1. Sc5Rh2PdIn2 in P4/mbm, No. 127: r2SCAN colour CIELAB (L*) 77, colour CIELAB (a*) 3, colour CIELAB (b*) 1, colour CIELAB (C*) 3
2. Cu12Ge3Si in P4/mmm, No. 123: r2SCAN colour CIELAB (L*) 89, colour CIELAB (a*) 2, colour CIELAB (b*) 28, colour CIELAB (C*) 28